[DFT-PBEsol] Li2InBS4 (I-4): shear modulus (Hill average) = 23.33 GPa, Young's modulus (Hill average) = 60.79 GPa, elastic constant C11 = 76.41 GPa, elastic constant C12 = 30.05 GPa, elastic constant C13 = 45.58 GPa
[MEAM (force field)] Mn₅Fe₃ (R32): shear modulus (Hill average) = 64.21 GPa, Young's modulus (Hill average) = 167.4 GPa, highest zone-centre vibration of the computed cell = 298.9 cm⁻¹, Poisson's ratio (Hill average) = 0.303, longitudinal speed of sound in a polycrystal = 5.530 km/s, transverse speed of sound in a polycrystal = 2.938 km/s
[SevenNet-0 (machine-learned potential)] Sc3Au2Cu (P4/mmm): shear modulus (Hill average) = 14.90 GPa, Young's modulus (Hill average) = 42.54 GPa, elastic constant C11 = 110.8 GPa, elastic constant C12 = 95.03 GPa, elastic constant C13 = 89.97 GPa, elastic constant C33 = 105.0 GPa
[MACE-MPA-0 (machine-learned potential)] HfPd₂In (P4/mmm): shear modulus (Hill average) = 36.05 GPa, Young's modulus (Hill average) = 95.93 GPa, elastic constant C11 = 150.3 GPa, elastic constant C12 = 100.2 GPa, elastic constant C13 = 68.54 GPa, elastic constant C33 = 104.9 GPa
[DFT-PBEsol] CsBaSb (P4/nmm): shear modulus (Hill average) = 6.37 GPa, Young's modulus (Hill average) = 16.88 GPa, elastic constant C11 = 25.03 GPa, elastic constant C12 = 14.48 GPa, elastic constant C13 = 9.77 GPa
[MACE-MPA-0 (machine-learned potential)] Na3Ag3Sb2 (R-3m): shear modulus (Hill average) = 12.88 GPa, Young's modulus (Hill average) = 33.67 GPa, elastic constant C11 = 47.85 GPa, elastic constant C12 = 17.39 GPa, elastic constant C13 = 18.37 GPa, elastic constant C33 = 59.08 GPa
[PET-OMat-S (machine-learned potential)] BaSr2Mg2As4 (C2/m): shear modulus (Hill average) = 24.45 GPa, Young's modulus (Hill average) = 61.32 GPa, highest zone-centre vibration of the computed cell = 271.8 cm⁻¹, energy of mixing from Ba3Mg2As4 and Sr3Mg2As4 in the C2/m structure = 21.92 meV/atom, Poisson's ratio (Hill average) = 0.254, longitudinal speed of sound in a polycrystal = 4.144 km/s
[N12] Rb₂IBrF₂ (Cmcm): shear modulus (Hill average) = 6.14 GPa, Young's modulus (Hill average) = 16.39 GPa, highest zone-centre vibration of the computed cell = 269.1 cm⁻¹, Poisson's ratio (Hill average) = 0.334, longitudinal speed of sound in a polycrystal = 2.483 km/s, transverse speed of sound in a polycrystal = 1.241 km/s
[SevenNet-l3i5 (machine-learned potential)] MgSm₂Y (P4mm): shear modulus (Hill average) = 13.83 GPa, Young's modulus (Hill average) = 37.46 GPa, elastic constant C11 = 56.43 GPa, elastic constant C12 = 30.84 GPa, elastic constant C13 = 39.87 GPa, elastic constant C33 = 53.42 GPa
[SevenNet-l3i5 (machine-learned potential)] TlBiF4 (R-3m): shear modulus (Hill average) = 16.61 GPa, Young's modulus (Hill average) = 44.40 GPa, Poisson's ratio (Hill average) = 0.337, longitudinal speed of sound in a polycrystal = 3.102 km/s, transverse speed of sound in a polycrystal = 1.539 km/s, elastic Debye temperature = 191.7 K
[MACE-MPA-0 (machine-learned potential)] BaAuGe₃ (I4mm): shear modulus (Hill average) = 23.30 GPa, Young's modulus (Hill average) = 62.03 GPa, elastic constant C11 = 90.47 GPa, elastic constant C12 = 51.50 GPa, elastic constant C13 = 44.97 GPa, elastic constant C33 = 88.36 GPa
[SevenNet-0 (machine-learned potential)] RbPrTe2 (R-3m): shear modulus (Hill average) = 9.99 GPa, Young's modulus (Hill average) = 25.92 GPa, elastic constant C11 = 40.84 GPa, elastic constant C12 = 15.74 GPa, elastic constant C13 = 13.97 GPa, elastic constant C33 = 27.47 GPa